First-principles data

| Crystal | Space group | System | Theory | a-axis lattice thermal conductivity of a single 100 nm grain [W m⁻¹ K⁻¹] | Phonon thermal conductivity in the b direction inside one 100 nm grain [W m⁻¹ K⁻¹] | Intragranular κ_lat along the c axis (grain size 100 nm) [W m⁻¹ K⁻¹] |
|---|---|---|---|---|---|---|
| VSnCa2O6 | P2_1/c | 300 K | r2SCAN+U | 4.3 | 4.3 | 4.6 |